First-principles data

formula & space group & system & theory & remark & result \\
\hline
SrCrO4 & I41/a & P on Cr's site & r2SCAN with HSE06 band edges & further charges may be stable & ZPL (e⁻ capture at q = 0) 1.90 eV; Franck–Condon shift for electron capture at charge 0 1.09 eV; mean energy of the phonons coupled to electron capture by a center of charge 0 65 meV; Huang–Rhys factor S (lower bound, electron capture, q = 0) 16.9; classical ΔEb for nonradiative electron capture at charge 0 0.15 eV; PL peak position for radiative electron capture by the 0 charge state 0.81 eV \\
PdSO4 & C2/c & Pd vacancy & r2SCAN with HSE06 band edges & further charges may be stable & ZPL (e⁻ capture at q = -1) 1.02 eV; Franck–Condon shift for electron capture at charge -1 0.67 eV; mean energy of the phonons coupled to electron capture by a center of charge -1 56 meV; classical ΔEb for nonradiative electron capture at charge -1 0.05 eV \\
high-temperature monoclinic BiPO4 & - & bismuth-site iron & r2SCAN with HSE06 band edges & - & E_ZPL (hole capture, initial charge -1) 2.73 eV; Franck–Condon shift for hole capture at charge -1 1.11 eV; avg. phonon energy (h⁺ capture at q = -1) 70 meV; classical barrier for nonradiative hole capture in charge state -1 0.59 eV; PL peak position for radiative hole capture by the -1 charge state 1.62 eV; luminescence band width at room temperature for capture of a hole by the defect with charge -1 0.70 eV \\
Na4HgP2 (sodium mercury phosphide) & R-3m & phosphorus on the mercury site & r2SCAN+rVV10 with HSE06 band edges & - & ZPL (e⁻ capture at q = +1) 1.13 eV; Franck–Condon shift for electron capture at charge +1 0.49 eV; mean energy of the phonons coupled to electron capture by a center of charge +1 36 meV; Huang–Rhys factor S (lower bound, electron capture, q = +1) 13.7; classical ΔEb for nonradiative electron capture at charge +1 0.21 eV; PL peak position for radiative electron capture by the +1 charge state 0.64 eV \\
monoclinic ZnAs2 & - & arsenic-site oxygen, Wyckoff 4e, x = 0.07, y = 0.74, z = 0.89 & r2SCAN with HSE06 band edges & - & ZPL (e⁻ capture at q = 0) 0.56 eV; Franck–Condon shift for electron capture at charge 0 0.52 eV; mean energy of the phonons coupled to electron capture by a center of charge 0 12 meV; Huang–Rhys factor S (lower bound, electron capture, q = 0) 41.5; classical ΔEb for nonradiative electron capture at charge 0 0.00 eV \\
MoO3-II & - & oxygen-site carbon, Wyckoff 2e, x = 0.23, y = 0.25, z = 0.45 & hybrid DFT (HSE06) & - & ZPL (e⁻ capture at q = +4) 2.13 eV; Franck–Condon shift for electron capture at charge +4 0.78 eV; PL peak position for radiative electron capture by the +4 charge state 1.35 eV; full width at half maximum of the emission band at room temperature for electron capture at charge +4 0.55 eV \\
Pb2SmAl3O8 (lead samarium aluminum oxide) & Pn-3m & samarium on the lead site & r2SCAN with HSE06 band edges & further charges may be stable; The perfect crystal gains by a distortion that a defect or a carrier set off in another calculation, so it is probably unstable at 0 K, and these numbers are for the undistorted form & E_ZPL (hole capture, initial charge 0) 3.47 eV; Franck–Condon shift for hole capture at charge 0 1.21 eV; avg. phonon energy (h⁺ capture at q = 0) 34 meV; lower bound to the Huang-Rhys S factor for hole capture at a centre in charge state 0 35.2; classical barrier for nonradiative hole capture in charge state 0 1.06 eV; PL peak position for radiative hole capture by the 0 charge state 2.26 eV \\
RbBiCr4O14 & P21/c & Sn on Bi's site & r2SCAN with HSE06 band edges & - & E_ZPL (hole capture, initial charge -1) 2.81 eV; Franck–Condon shift for hole capture at charge -1 0.85 eV; avg. phonon energy (h⁺ capture at q = -1) 50 meV; lower bound to the Huang-Rhys S factor for hole capture at a centre in charge state -1 17.0; PL peak position for radiative hole capture by the -1 charge state 1.96 eV \\
AgZnPS4 & Pna2_1 & hydrogen interstitial defect & r2SCAN with HSE06 band edges & further charges may be stable & ZPL (e⁻ capture at q = 0) 1.85 eV; Franck–Condon shift for electron capture at charge 0 1.49 eV \\
K2HfH6 (potassium hafnium hydride) & P-62m & native potassium interstitial & r2SCAN with HSE06 band edges & - & E_ZPL (hole capture, initial charge 0) 3.91 eV; Franck–Condon shift for hole capture at charge 0 0.65 eV; avg. phonon energy (h⁺ capture at q = 0) 110 meV; classical barrier for nonradiative hole capture in charge state 0 4.05 eV; PL peak position for radiative hole capture by the 0 charge state 3.26 eV; luminescence band width at room temperature for capture of a hole by the defect with charge 0 0.64 eV \\
wurtzite AlN & P6_3mc & aluminum-site palladium & hybrid DFT (HSE06) & - & ZPL (e⁻ capture at q = 0) 3.09 eV; Franck–Condon shift for electron capture at charge 0 0.57 eV; mean energy of the phonons coupled to electron capture by a center of charge 0 85 meV; Huang–Rhys factor S (lower bound, electron capture, q = 0) 6.7; classical ΔEb for nonradiative electron capture at charge 0 2.79 eV; PL peak position for radiative electron capture by the 0 charge state 2.52 eV \\
Sr3Al2P4 (strontium aluminum phosphide) & C2/c & native aluminum interstitial & r2SCAN with HSE06 band edges & - & E_ZPL (hole capture, initial charge +2) 1.22 eV; Franck–Condon shift for hole capture at charge +2 0.33 eV; avg. phonon energy (h⁺ capture at q = +2) 33 meV; lower bound to the Huang-Rhys S factor for hole capture at a centre in charge state +2 9.8; classical barrier for nonradiative hole capture in charge state +2 0.62 eV; PL peak position for radiative hole capture by the +2 charge state 0.90 eV \\